Computed values

ScMgAl (space group P63/mmc) by r²SCAN => Fermi-level density of states 0.28 per eV per atom
Na2Li2PaS4 (space group C2/m) by r²SCAN => total magnetic moment per atom 0.00 Bohr magnetons per atom
NbCoRh2 (space group P4/mmm) by r2SCAN+SOC => m_orb(Nb) for M ∥ c -0.007 μB, m_orb(Co) for M ∥ c 0.069 μB, m_orb(Nb) for M ∥ a -0.005 μB, m_orb(Co) for M ∥ a 0.067 μB
Ba3Ge2Te6 (space group I4/mmm) by HSE => calculated band gap E_g 0.00 eV
Ni2AgS4 (space group Fd-3m) by SevenNet-0 (machine-learned potential) => heat of formation -0.21 eV/atom
B6P (space group R-3m), T/K = 300 by r²SCAN => frequency ω at which the normalized cumulative κ_L reaches 50% 169 cm⁻¹, frequency ω at which the normalized cumulative κ_L reaches 90% 338 cm⁻¹
SmPS (space group Pnma) by r²SCAN => avg. Bader charge (Sm) 1.86 e, avg. Bader charge (P) -0.56 e, avg. Bader charge (S) -1.30 e
ZnO, Ag_{i} defect by the study of a defect in DD-RSH-CAM (with r2SCAN's lattice and size correction) => deepest defect level from the nearest band edge (DD-RSH-CAM) 0.75 eV